{"compound": "(0 1 0)-oriented CuInGa3 surface", "space_group": "#11", "system": "3.9-Å-thick slab", "method": "PBEsol", "work function Φ [eV]": 4.3}
{"compound": "(01-12)-oriented Y8P3Te4S surface", "space_group": "#166", "system": "outermost layer 2 Y, subsurface P2Te2", "method": "r2SCAN+rVV10", "work function Φ [eV]": 3.0}
{"compound": "(0 0 1)-oriented BaRu2Ge2 surface", "space_group": "#70", "system": "outermost layer 2 Ru, subsurface BaGe2", "method": "r2SCAN", "work function Φ [eV]": 3.8}
{"compound": "(10-11)-oriented Sc4IrCu2Al surface", "space_group": "#166", "system": "outermost layer a half layer of Al, subsurface Sc", "method": "r2SCAN", "work function Φ [eV]": 3.5}
{"compound": "(1 1 2)-oriented Sr5Sn2Bi surface", "space_group": "#140", "method": "PBEsol", "work function Φ [eV]": 2.4}
{"compound": "(0 1 0)-oriented TiV3O8 surface", "space_group": "#8", "system": "outermost layer TiV3O8, subsurface TiV3O8", "method": "r2SCAN", "work function Φ [eV]": 5.0}
{"compound": "(0 0 1)-oriented CaPtSi3 surface", "space_group": "#107", "system": "outermost layer a half layer of Ca, subsurface Pt", "method": "r2SCAN", "work function Φ [eV]": 2.7}
{"compound": "YAuIn", "space_group": "P-62m", "system": "(0001) surface, ending in Y3Au over Au2In3", "method": "r2SCAN", "work function Φ [eV]": 3.1}
{"compound": "Mg2Zn3Ga", "space_group": "P63/mmc", "system": "(11-20) surface", "method": "r2SCAN", "work function Φ [eV]": 4.2}
{"compound": "(10-14)-oriented Ta2C surface", "space_group": "#166", "method": "r2SCAN", "work function Φ [eV]": 4.1}
{"compound": "(1 1 0)-oriented Pd3AuZn4 surface", "space_group": "#123", "system": "10.2-Å-thick slab", "method": "HSE06", "work function Φ [eV]": 4.5}
{"compound": "(0001)-oriented AlB2-type MnB2 surface", "system": "outermost layer Mn, subsurface 2 B", "expt.": "MnB2 (P6/mmm): work function 4.14 eV (thermionic emission)", "method": "r2SCAN", "work function Φ [eV]": 4.5}
{"compound": "(0001)-oriented rhombohedral B4C surface", "system": "outermost layer a half layer of C, subsurface 3 B", "method": "r2SCAN", "work function Φ [eV]": 4.8}
{"compound": "Y5BiTe5", "space_group": "C2/m", "system": "(001) surface, ending in YTe over YTe and YBi", "method": "r2SCAN+rVV10", "work function Φ [eV]": 2.7}
{"compound": "(0 0 1)-oriented CaMgIn surface", "space_group": "#62", "system": "17.5-Å-thick slab", "method": "HSE06", "work function Φ [eV]": 3.2}
{"compound": "(1 0 0)-oriented eta-Ti3NiAl2O surface", "system": "outermost layer Ti, subsurface 2 Al", "method": "r2SCAN", "work function Φ [eV]": 4.0}